Calculated properties

HSE06 gives Au$_{2}$GaTe$_{3}$ (010) (Cc) (13.1 Å thick layer) a calculated E$_{g}$ of 0.00 eV.
r2SCAN+rVV10 predicts that a FePt(101) (P4/mmm)/K$_{2}$Pt(111) (Fm$\bar{3}$m) stack (remark: this method failed a lab check: work of separation) has a W$_{sep}$ of 1.65 J/m2.
PET-OMat-S (machine-learned potential) gives Co4LiGaGe2 (P4/nmm) (2 + 2 superlattice) a formation energy of -0.21 eV atom⁻¹.
r2SCAN gives kieserite-type ZnSeO$_{4}$·H$_{2}$O a m$_{h}$* along b of 1.8 m_e, a hole mass 7° off the c-axis of 2.5 m_e and a m$_{h}$ at 7° to the (100) plane normal of 16 m_e.
r2SCAN and r2SCAN+rVV10 predicts that MgCdTe$_{2}$ (Amm2) has a refractive index for light polarized along the a axis of 2.502, a n$_{b}$ of 2.442 and a n (E ∥ c) of 2.362.
r2SCAN gives Ca$_{2}$BeGe$_{2}$O$_{7}$ (P$\bar{4}$2$_{1}$m) an in-plane electron effective mass m*$_{ab}$ of 0.47 m_e and an effective mass of electrons along the crystallographic c axis of 0.49 m_e.
r2SCAN predicts that Sr$_{4}$BiAsO (I4mm) has a n$_{o}$ of 2.740 and a n (E ∥ c) of 2.653.
LAK gives CrGaB$_{2}$O$_{6}$ (R$\bar{3}$) a largest local magnetic moment (spin contribution) of 2.875 μB.
r2SCAN predicts that HfMnSb$_{2}$ (P$\bar{3}$m1) has an occupation n_5p per Sb atom of 3.8 and an occupied Sb 5p band centre relative to E$_{F}$ of -3.12 eV.
r2SCAN predicts that Rb$_{2}$NaHgF$_{6}$ (I4/mmm) has a mean Bader effective charge Q$_{B}$ of Rb of 0.91 e, a mean Bader effective charge Q$_{B}$ of Na of 0.90 e, a mean Bader effective charge Q$_{B}$ of Hg of 1.58 e and a mean Bader effective charge Q$_{B}$ of F of -0.72 e.
r2SCAN+U gives NaCo2F6 (#12) a valence band effective density of states N$_{v}$ at 300 K of 2.1e+21 per cm³, an energy offset ΔE to the next same-spin valence band of 0.97 eV and an E$_{VBM}$ − E$_{VBM}$(opposite spin) of 1.30 eV.
HLE17 predicts that UMn2Ge2 (I4/mmm) (+3.6% biaxial strain in the (001) plane) has a calculated E$_{g}$ of 0.00 eV. In experiments on unstrained UMn2Ge2 (ThCr2Si2 type, I4/mmm), the band gap is 0 eV (a metal, no gap).
r2SCAN+rVV10 gives WTe4Cl (P-1) an E$_{hull}$ of 21 meV/atom, an atomisation energy per atom of 3.54 eV atom⁻¹, a calculated density of 6.87 g/cm3 and an energy of formation including the spin-orbit interaction of -0.235 eV atom⁻¹.
r2SCAN with HSE06 band edges predicts that a N-on-O substitution in K$_{4}$Er$_{3}$ScO$_{8}$ (R$\bar{3}$m) (Wyckoff site 18h, x = 0.16, y = 0.84, z = 0.56, growth conditions giving the lowest defect formation energy) (remark: further charges may be stable) has a defect formation energy of the +3 charge state for E$_{F}$ at the valence band edge of -1.16 eV, a defect formation energy of the +1 charge state for E$_{F}$ at the valence band edge of 0.81 eV, a defect formation energy of the 0 charge state for E$_{F}$ at the valence band edge of 2.23 eV and a defect formation energy of the -1 charge state for E$_{F}$ at the valence band edge of 4.59 eV.
r2SCAN+U gives BiCrGeO6 (P42nm) an average Bader volume of Bi of 12.3 Å³, an average Bader volume of Cr of 7.7 Å³, an average Bader volume of Ge of 6.2 Å³ and an average Bader volume of O of 12.0 Å³.
r2SCAN+rVV10 predicts that RbTlGe$_{2}$Br$_{6}$ (C2/c) has a mean Bader effective charge Q$_{B}$ of Rb of 0.85 e, a mean Bader effective charge Q$_{B}$ of Tl of 0.71 e, a mean Bader effective charge Q$_{B}$ of Ge of 0.94 e and a mean Bader effective charge Q$_{B}$ of Br of -0.57 e.